DFT results

r2SCAN run on YNi₄ZnAl₂ [R3̄m] finished: E_above_hull = 90 meV/atom, E_coh per atom = 4.38 eV per atom, DOS at E_F = 0.53 per eV per atom, Sommerfeld parameter γ from the bare DOS at E_F = 10.00 mJ/(mol K²), ρ_calc = 6.47 g/cc
r2SCAN run on Y₂RhPdGa₄ [Amm2] finished: E_above_hull = 14 meV/atom, E_coh per atom = 4.49 eV per atom, DOS at E_F = 0.51 per eV per atom, Sommerfeld parameter γ from the bare DOS at E_F = 9.68 mJ/(mol K²), ρ_calc = 7.59 g/cc
r2SCAN run on MoMn₂GeN [P4/mbm] finished: E_above_hull = 104 meV/atom, E_coh per atom = 4.43 eV per atom, DOS at E_F = 0.50 per eV per atom, Sommerfeld parameter γ from the bare DOS at E_F = 5.85 mJ/(mol K²), ρ_calc = 7.80 g/cc
r2SCAN run on Th₂CuC₂ [I4/mmm] finished: E_above_hull = 0.0 meV/atom, E_coh per atom = 6.58 eV per atom, DOS at E_F = 0.46 per eV per atom, Sommerfeld parameter γ from the bare DOS at E_F = 5.45 mJ/(mol K²), ρ_calc = 10.21 g/cc, DFT+SOC formation energy = -0.382 eV per atom